DFT results

Calculations on Al on C's site in C22H14 in P21 (site 2a at 0.45 0.62 0.85) with r2SCAN+rVV10 with HSE06 band edges yield a unpaired electrons (charge +1) of 0.00, a unpaired electrons (charge 0) of 1 and a unpaired electrons (charge -1) of 0.00.